DFT results

Compound; Space group; Method; Result
Sr₈MgIn₂; Immm; DFT (r2SCAN); "field gradient Vzz (Mg) 1.29 ×10²¹ V/m²; field gradient's asymmetry (Mg) 0.68; quadrupole coupling size (Mg) 6.23 MHz; highest NQR line (Mg) 1.74 MHz; field gradient Vzz (In) -6.74 ×10²¹ V/m²; field gradient's asymmetry (In) 0.27"
CaMg₂Sn₃; Cmmm; DFT (r2SCAN); "field gradient Vzz (Ca) 0.50 ×10²¹ V/m²; field gradient's asymmetry (Ca) 0.82; quadrupole coupling size (Ca) 0.495 MHz; highest NQR line (Ca) 0.098 MHz; field gradient Vzz (Mg) -0.16 ×10²¹ V/m²; field gradient's asymmetry (Mg) 0.64"
La₂Zn₄Ga₃Al; P4̄m2; DFT (r2SCAN); "field gradient Vzz (La) 6.17 ×10²¹ V/m²; field gradient's asymmetry (La) 0.26; quadrupole coupling size (La) 30.7 MHz; highest NQR line (La) 6.54 MHz; field gradient Vzz (Al) -2.70 ×10²¹ V/m²; field gradient's asymmetry (Al) 0.00"
Ti₃WN₄; Pm3̄m; DFT (r2SCAN); "field gradient Vzz (Ti) -1.22 ×10²¹ V/m²; field gradient's asymmetry (Ti) 0.00; quadrupole coupling size (Ti) 7.29 MHz; highest NQR line (Ti) 1.56 MHz; field gradient Vzz (W) 0.00 ×10²¹ V/m²"
ordered ZnSe₀.₇₅S₀.₂₅; P4̄3m; DFT (r2SCAN); field gradient Vzz (S) 0.00 ×10²¹ V/m²
TiNiRhPd; Pmmm; DFT (r2SCAN); "field gradient Vzz (Ti) 0.78 ×10²¹ V/m²; field gradient's asymmetry (Ti) 0.47; quadrupole coupling size (Ti) 4.63 MHz; highest NQR line (Ti) 0.970 MHz; field gradient Vzz (Ni) 1.59 ×10²¹ V/m²; field gradient's asymmetry (Ni) 0.07"
stannite Cu₂ZnGeTe₄; -; r2SCAN+rVV10; "field gradient Vzz (Cu) -0.92 ×10²¹ V/m²; field gradient's asymmetry (Cu) 0.00; quadrupole coupling size (Cu) 4.91 MHz; highest NQR line (Cu) 2.45 MHz; field gradient Vzz (Zn) 0.62 ×10²¹ V/m²; field gradient's asymmetry (Zn) 0.00"
PdAu₃In₂; C2/m; DFT (r2SCAN); "field gradient Vzz (Pd) -5.60 ×10²¹ V/m²; field gradient's asymmetry (Pd) 0.45; quadrupole coupling size (Pd) 89.4 MHz; highest NQR line (Pd) 25.9 MHz"
MnPd₄In₃; P4/mmm; DFT (r2SCAN); "field gradient Vzz (Mn) -0.12 ×10²¹ V/m²; field gradient's asymmetry (Mn) 0.00; quadrupole coupling size (Mn) 0.940 MHz; highest NQR line (Mn) 0.282 MHz; field gradient Vzz (Pd) -0.68 ×10²¹ V/m²; field gradient's asymmetry (Pd) 0.69"
In6Ga2Bi; C2/m; DFT (r2SCAN); "field gradient Vzz (Ga) 3.37 ×10²¹ V/m²; field gradient's asymmetry (Ga) 0.02; quadrupole coupling size (Ga) 13.9 MHz; highest NQR line (Ga) 6.96 MHz; field gradient Vzz (Bi) 30.1 ×10²¹ V/m²; field gradient's asymmetry (Bi) 0.88"